DFT results

V6NiIr in Pm-3 by r²SCAN -> interband ε2 (3 eV) 19, interband ε2 (5 eV) 9.4
tetragonal Au$_{6}$ZnSb in P4/mmm by r²SCAN -> interband ε2 (0.5 eV) 86, interband ε2 (0.75 eV) 64, interband ε2 (1 eV) 51, interband ε2 (1.25 eV) 36, interband ε2 (1.5 eV) 27, interband ε2 (2 eV) 15
Ca2Au4ZnAl3 in P-4m2 by r²SCAN -> interband ε2 (0.5 eV) 82, interband ε2 (0.75 eV) 63, interband ε2 (1 eV) 34, interband ε2 (1.25 eV) 27, interband ε2 (1.5 eV) 23, interband ε2 (2 eV) 12
tetragonal TiPd$_{5}$In$_{4}$ in P4/mmm by r²SCAN -> interband ε2 (0.5 eV) 56, interband ε2 (0.75 eV) 51, interband ε2 (1 eV) 53, interband ε2 (1.25 eV) 33, interband ε2 (1.5 eV) 15, interband ε2 (2 eV) 13
SrPt2In7 in I4/mmm by r²SCAN -> interband ε2 (0.5 eV) 105, interband ε2 (0.75 eV) 51, interband ε2 (1 eV) 31, interband ε2 (1.25 eV) 21, interband ε2 (1.5 eV) 15, interband ε2 (2 eV) 19
tetragonal Y$_{2}$Pt$_{4}$InGa$_{3}$ in P$\bar{4}$m2 by r²SCAN -> interband ε2 (0.5 eV) 74, interband ε2 (0.75 eV) 55, interband ε2 (1 eV) 35, interband ε2 (1.25 eV) 26, interband ε2 (1.5 eV) 24, interband ε2 (2 eV) 10
NbRh2Pt in P4/mmm by r²SCAN -> interband ε2 (0.5 eV) 18, interband ε2 (0.75 eV) 40, interband ε2 (1 eV) 38, interband ε2 (1.25 eV) 34, interband ε2 (1.5 eV) 38, interband ε2 (2 eV) 41
La2AgGa7 in P-4m2 by r²SCAN -> interband ε2 (0.5 eV) 89, interband ε2 (0.75 eV) 63, interband ε2 (1 eV) 47, interband ε2 (1.25 eV) 42, interband ε2 (1.5 eV) 34, interband ε2 (2 eV) 29
orthorhombic Ir$_{2}$NbSi in Cmcm by r²SCAN -> interband ε2 (3 eV) 24, interband ε2 (5 eV) 10
monoclinic W$_{3}$Al$_{8}$ in C2/m by r²SCAN -> interband ε2 (3 eV) 21, interband ε2 (5 eV) 16
C14 WBe$_{2}$ by r²SCAN -> interband ε2 (3 eV) 20, interband ε2 (5 eV) 12
hexagonal LaCo$_{3}$Cu$_{2}$ in P6/mmm by r²SCAN -> interband ε2 (3 eV) 14, interband ε2 (5 eV) 7.2
monoclinic YAu$_{6}$Ga in C2/m by r²SCAN -> interband ε2 (0.5 eV) 55, interband ε2 (0.75 eV) 58, interband ε2 (1 eV) 54, interband ε2 (1.25 eV) 48, interband ε2 (1.5 eV) 34, interband ε2 (2 eV) 18
tetragonal Sr$_{2}$Au$_{4}$Al$_{3}$Ge in P$\bar{4}$m2 by r²SCAN -> interband ε2 (0.5 eV) 60, interband ε2 (0.75 eV) 75, interband ε2 (1 eV) 47, interband ε2 (1.25 eV) 35, interband ε2 (1.5 eV) 25, interband ε2 (2 eV) 14
monoclinic VRh$_{2}$Ir$_{8}$ in C2/m by r²SCAN -> interband ε2 (3 eV) 21, interband ε2 (5 eV) 7.0
orthorhombic YScSb$_{2}$ in Pmmn by r2SCAN+rVV10 -> interband ε2 (3 eV) 13, interband ε2 (5 eV) 8.9
Cu2InGeTe4 in I-42m by r2SCAN+rVV10 -> interband ε2 (0.5 eV) 0.19, interband ε2 (0.75 eV) 4.7, interband ε2 (1 eV) 11, interband ε2 (1.25 eV) 9.0, interband ε2 (1.5 eV) 5.8, interband ε2 (2 eV) 7.2
tetragonal Mg$_{4}$InSn in P4/mmm by r²SCAN -> interband ε2 (0.5 eV) 30, interband ε2 (0.75 eV) 12, interband ε2 (1 eV) 9.9, interband ε2 (1.25 eV) 3.8, interband ε2 (1.5 eV) 2.2, interband ε2 (2 eV) 7.3
Sr2GaBr in P21/m by r2SCAN+rVV10 -> interband ε2 (3 eV) 4.7, interband ε2 (5 eV) 3.1
monoclinic SrCa$_{8}$Ir$_{2}$ in C2/m by r²SCAN -> interband ε2 (0.5 eV) 72, interband ε2 (0.75 eV) 43, interband ε2 (1 eV) 29, interband ε2 (1.25 eV) 17, interband ε2 (1.5 eV) 12, interband ε2 (2 eV) 8.7
rhombohedral Ag$_{2}$Zn$_{3}$ in R$\bar{3}$m by r²SCAN -> interband ε2 (3 eV) 7.8, interband ε2 (5 eV) 2.8
tetragonal Nb$_{8}$Pt in I4/mmm by r²SCAN -> interband ε2 (3 eV) 17, interband ε2 (5 eV) 16
orthorhombic TaRuAs in Pnma by r²SCAN -> interband ε2 (0.5 eV) 32, interband ε2 (0.75 eV) 33, interband ε2 (1 eV) 33, interband ε2 (1.25 eV) 36, interband ε2 (1.5 eV) 36, interband ε2 (2 eV) 28
rhombohedral K$_{2}$PaTe$_{3}$O$_{12}$ in R$\bar{3}$m by r²SCAN -> interband ε2 (0.5 eV) 0.00, interband ε2 (0.75 eV) 0.00, interband ε2 (1 eV) 0.00, interband ε2 (1.25 eV) 0.01, interband ε2 (1.5 eV) 0.06, interband ε2 (2 eV) 0.24